Simulation summary

crystal, space group, system, functional, remark, result
Ba2AgIn2, C2/m, -, r²SCAN, -, Ba 5p orbital occupancy per atom 6.0; occupied Ba 5p band centre relative to EF -14.02 eV; Ag 4d orbital occupancy per atom 9.8; occupied Ag 4d band centre relative to EF -4.67 eV; In 5s orbital occupancy per atom 1.5; occupied In 5s band centre relative to EF -5.18 eV
Ca6TiO8, Fm-3m, holes in the valence band, r²SCAN + SOC, -, 900 K Seebeck coefficient when doped to 1e+18 carriers per cubic centimeter 866 uV/K; 900 K Seebeck coefficient when doped to 1e+19 carriers per cubic centimeter 668 uV/K; 900 K Seebeck coefficient when doped to 1e+20 carriers per cubic centimeter 470 uV/K; 900 K Seebeck coefficient when doped to 1e+21 carriers per cubic centimeter 273 uV/K
KRbMg3GeP4, P2, -, PET-MAD-S 1.6+D3(BJ) (machine-learned potential), without LO-TO splitting, top zone-centre optical mode 388 cm^-1
MoO2(100) [P4_2/mnm]/MgPdF6(01-12) [R-3] contact, -, -, r²SCAN+rVV10 with HSE06 band edges, this method failed a lab check: a barrier's change between two metals on one substrate, Schottky barrier Φn 1.22 eV; Schottky barrier Φp 3.02 eV
C19H15NO5, P-1, -, HSE, -, calculated band gap Eg 4.04 eV
GaAl3, Pmmm, -, r²SCAN, -, "free-carrier plasma frequency 11.95 eV; vF,rms 15.2 ×10⁵ m/s; electrical resistivity times electron MFP 5.48 ×10⁻¹⁶ Ω m²; smallest intraband plasma frequency 11.59 eV; ħω_p (max) 12.13 eV; product of bulk resistivity and mean free path (ρ0λ) along the optimal axis 5.31 ×10⁻¹⁶ Ω m²"
Ti5Si, P-62m, -, r²SCAN, -, formation energy from the elements -0.25 eV per atom
NiV5S8, F-43m, -, r²SCAN, -, cohesive energy 4.78 eV per atom
Li2B4O7 (LTB), I4_1cd, temperature: 300, r²SCAN, -, "maximum directional lattice thermal conductivity at 300 K from the Boltzmann transport equation with r2SCAN 3.19 W/mK; average LTC at 300 K excluding isotope scattering, from r2SCAN Boltzmann transport calculations 2.90 W/mK; relative weight of four-phonon processes in the scattering of heat-conducting phonons at 300 K (r2SCAN Boltzmann transport) 7.0 %; κ-weighted median phonon MFP (r2SCAN, BTE, 300 K) 20.6 nm; r2SCAN phonon thermal conductivity in the a direction at 300 K from Boltzmann transport theory 3.19 W/mK; κ_lat,b (300 K, BTE, r2SCAN) 3.19 W/mK"
Na3Ce3GeS8, R-3m, -, r²SCAN+rVV10, -, spin polarization of the current 13 %
BaZrTi2O7, C2, -, r²SCAN-L, -, formation energy from the elements -3.33 eV per atom
Ga2BiPO8, Cmmm, -, SevenNet-0 (machine-learned potential), without LO-TO splitting, top zone-centre optical mode 757 cm^-1
Fr2TlCl3, R-3c, -, r²SCAN+rVV10, -, volume per atom 39.1 Å^3/atom
Sr2CaZn3, P4/mmm, -, r²SCAN, "metallic, and in good metals electrons carry most of the heat", "electronic thermal conductivity κe at 300 K estimated using the Wiedemann-Franz law 28 W/mK; K/μ 1.55; longitudinal sound velocity 3.70 km/s; speed of sound (transverse waves) 2.18 km/s; average elastic wave velocity vm 2.41 km/s; characteristic Debye temperature Θ 237 K; κL,min 0.49 W/mK"
La2Pd9Al, Cmmm, -, r²SCAN, -, formation energy from the elements -0.75 eV per atom
Cs2NaLiTe2, Ibam, -, r²SCAN+rVV10, -, ΔE_hull 6 meV per atom; cohesive energy 2.80 eV per atom; crystal density 4.12 g/cm3; DFT+SOC formation energy -1.245 eV per atom